Calculated properties

1. orthorhombic In2 K1 La5 N2 [Pmma, No. 51]: PBE unit-cell volume 564.2 Å³, number of atoms in the cell 20, volume per atom 28.21 Å³
2. trigonal Ge1 Te2 Y3 [P-3m1, No. 164]: AM05 unit cell volume 163.0 Å³, number of formula units Z 1
3. rhombohedral Al1 Ga1 Mg1 O4 [R3m, No. 160]: PBE unit-cell volume (hexagonal axes) 223.3 Å³, number of atoms in the cell 21
4. monoclinic Cu5 Ni2 [C2/m, No. 12]: r²SCAN volume of the conventional unit cell (14 atoms) 155.2 Å³